DFT results

La2Hf2O5S2 (space group I4/mmm, tetragonal), temp. 300 K / r2SCAN / lattice thermal conductivity: 9.7 W/(m K) / isotopically pure lattice thermal conductivity: 9.7 W/(m K) / lattice thermal conductivity in 100 nm grains: 5.8 W/(m K) / lattice thermal diffusivity: 4.9 mm²/s / isochoric heat capacity: 1.96 MJ/(m³ K) / heat capacity weighted anharmonic linewidth percent of frequency: 1.6
Ba3SrCa2Te6 (space group C2/m, monoclinic), temp. 300 K / r2SCAN+rVV10 / lattice thermal conductivity: 4.3 W/(m K) / isotopically pure lattice thermal conductivity: 4.4 W/(m K) / lattice thermal conductivity in 100 nm grains: 2.8 W/(m K) / lattice thermal diffusivity: 4.1 mm²/s / isochoric heat capacity: 1.06 MJ/(m³ K) / heat capacity weighted anharmonic linewidth percent of frequency: 1.3